crystal, space group, system, method, remark, result, measured
InNiF6, "R-3, No. 148", +3% uniaxial deformation along [0001], PET-OMat-S (machine-learned potential), -, frequency of the lowest Γ-point optical mode (negative values denote imaginary frequencies) 123.5 cm⁻¹, -
Sr2Pd6SiSb, C2/m, -, DFT (r2SCAN), -, per-atom electron population of the occupied Pd(4d) states 9.5; centre of gravity of the occupied Pd 4d states with respect to the Fermi energy -2.89 eV; per-atom electron population of the occupied Si(3p) states 2.9; centre of gravity of the occupied Si 3p states with respect to the Fermi energy -3.48 eV; per-atom electron population of the occupied Sb(5s) states 1.6; centre of gravity of the occupied Sb 5s states with respect to the Fermi energy -10.15 eV, -
La4Ir3, "I-43d, No. 220", -, DFT (r2SCAN), -, mean La Bader volume 22.1 Å^3; mean Ir Bader volume 31.0 Å^3, -
chalcopyrite CuGaTe2, "I-42d, No. 122", temperature: 300, hybrid DFT (HSE06), -, "lattice contribution to the thermal conductivity at 300 K, maximum over all directions (Boltzmann transport, HSE06) 10.23 W/m·K; κL,avg (300 K, isotopically pure, BTE, HSE06) 10.06 W/m·K; fraction of the scattering of heat-carrying phonons arising from four-phonon (4ph) processes in an HSE06 Boltzmann transport calculation at 300 K 15.3 %; Λ50 at 300 K (phonon BTE, HSE06) 160.8 nm; κL along a at 300 K (HSE06, BTE) 9.71 W/m·K; HSE06-BTE κl ∥ b at 300 K 9.71 W/m·K", thermal conductivity = 0.064 W/(cm K) (chalcopyrite)
Co8Al7, P-3m1, -, DFT (r2SCAN), -, cell volume per atom 11 Å³/atom, -
ScNiSi3, Cmmm, -, DFT (r2SCAN), -, electronic DOS at the Fermi energy 0.24 per eV per atom, -
ZrN(100)/BaTe2(112) interface, -, -, r2SCAN+rVV10, -, shortest film–substrate distance 3.02 angstrom; interface dipole potential -1.06 eV, -
Bi4GeS7, "Cm, No. 8", -, r2SCAN+rVV10 shifted to the HSE06 gap, -, theoretical absorption onset energy minus bandgap 0.28 eV; absorption threshold for vertical transitions at α = 10 μm⁻¹ 1.90 eV; direct contribution to the absorption coefficient at 589 nm 18 per μm; maximum theoretical PV efficiency for a 0.5-micrometer-thick absorber (direct absorption only) 26.3 %, -
CsPaV2O7, "P4/mmm, No. 123", -, DFT (r2SCAN), -, per-atom electron population of the occupied V(3d) states 3.0; centroid of the occupied V 3d PDOS (E_VBM = 0) -3.93 eV; per-atom electron population of the occupied O(2p) states 4.8; centroid of the occupied O 2p PDOS (E_VBM = 0) -4.40 eV, -
MnFeAl2, "I4/mmm, No. 139", -, DFT (r2SCAN), "metallic, and in good metals electrons carry most of the heat", Pugh ratio (K/G) 1.69; longitudinal acoustic velocity 6.46 km/s; transverse sound velocity 3.71 km/s; Debye-averaged speed of sound 4.13 km/s; Debye temperature θD 517 K; minimum lattice thermal conductivity 1.4 W/m·K, -
GdTeBr, "Pmmn, No. 59", -, r2SCAN+rVV10, -, E_hull 30 meV per atom; cohesive energy (E_coh) 4.59 eV atom⁻¹; crystallographic density Dx 5.70 g/cm^3; E_form (SOC) -1.821 eV atom⁻¹, -
Pd8InGe2, "Immm, No. 71", -, DFT (r2SCAN), -, per-atom electron population of the occupied Ge(4s) states 1.4; centre of gravity of the occupied Ge 4s states with respect to the Fermi energy -9.29 eV; per-atom electron population of the occupied Ge(4p) states 2.7; centre of gravity of the occupied Ge 4p states with respect to the Fermi energy -4.18 eV, -
SrAl2O4, P21/m, -, hybrid DFT (HSE06), -, enthalpy of formation -3.1 eV atom⁻¹, "SrAl2O4 (α, P21): formation enthalpy = -2338.9 kJ/mol (298 K)"
Cr2O3, "R-3c, No. 167", -, BEEF-vdW, -, enthalpy of formation -2.0 eV atom⁻¹, formation enthalpy = -270 kcal/mol (298 K)
Mg2CoSn, P63/mmc, +1% uniaxial strain along [11-20], DFT-PBEsol, -, frequency of the lowest Γ-point optical mode (negative values denote imaginary frequencies) 80.88 cm⁻¹, -
PbBeCrF6, "P1, No. 1", -, hybrid DFT (HSE06), -, maximum magnitude of the atomic-sphere moment μ(Cr) 3.08 Bohr magnetons, -
PaRu2In, Fm-3m, -, DFT-PBEsol, -, bulk modulus 190 GPa, -
ordered AlAs0.25Sb0.75, "Amm2, No. 38", at 2 GPa, DFT-PBEsol, -, "frequency of the lowest Γ-point optical mode (negative values denote imaginary frequencies) 40.18 cm⁻¹; direction-averaged lattice contribution to the thermal conductivity at 300 K 26.28 W/m·K; mean phonon thermal conductivity κph at 300 K, excluding phonon-isotope scattering 26.71 W/m·K", -
InGa5S6, "P3m1, No. 156", "Cd on the In site, 1 out of 4", r2SCAN+D3(BJ), -, substitutional energy 1.4 eV, -
La4GePSe2, "P2/m, No. 10", -, r2SCAN+rVV10, -, C46 20.8 GPa, -
EuGdV2O8, "I-4m2, No. 119", -, DFT (r2SCAN), -, magnetic moment 0.0 μB per atom, -
TaW8Mo3(20-1) slab, "C2/m, No. 12", Mo termination above Ta, DFT (r2SCAN), -, electron work function 3.9 eV, -
Ag3SeS, "P-1, No. 2", -, DFT (r2SCAN), -, enthalpy of formation -0.1 eV atom⁻¹, -
CdS(10-10) with a Pt overlayer, -, -, r2SCAN with HSE06 band edges, this method failed a lab check: a barrier's change between two contacts on one III–V crystal; this method failed a lab check: a barrier's change between two nitrides or other such compounds on Si or Ge, barrier height ΦBn 0.45 eV; barrier height ΦBp 1.71 eV, "Pt on CdS: Schottky barrier for electrons = 1.1 eV (300 K, n-type, chemically prepared surface, photoelectric)"